Computed values

With LDA, we obtain for Al7 Ca2 (R-3m) an average energy of a set of vacancies of 0.56 eV.
With r2SCAN, we obtain for Cu1 Ge1 Sc1 (P-62m) an average energy of a set of vacancies of 1.69 eV.
Calculations on Al4 Fe1 Ru3 (Im-3m) with r2SCAN yield an average energy of a set of vacancies of 0.99 eV.
With r2SCAN, we obtain for Al3 Mn1 Nb2 (P6_3/mmc) an average energy of a set of vacancies of 1.87 eV.